1. orthorhombic NbAuPd (Cmme): HSE formation enthalpy -0.16 eV/atom
2. hexagonal MgRu6P4 (P-6m2): r²SCAN formation enthalpy -0.60 eV/atom
3. monoclinic Ag5Al6 (C2/m): HSE (remark: doubtful: it includes the strain energy of another functional's geometry) formation enthalpy -0.03 eV/atom
4. K4Mg3Cl10 (I4/mmm): r²SCAN+rVV10 formation enthalpy -2.27 eV/atom
5. triclinic RaPuO4(OH)·H2O (P-1): r²SCAN+U formation enthalpy -2.04 eV/atom
6. Mo3Al2GaSb3 (Fmm2): r²SCAN formation enthalpy -0.11 eV/atom
7. triclinic C8H4F4N2O (P-1): r²SCAN+rVV10 formation enthalpy -0.56 eV/atom
8. triclinic sodium tetratungstate (P-1): r²SCAN formation enthalpy -2.29 eV/atom; vs experiment: formation enthalpy -4157.6 kJ/mol (298 K)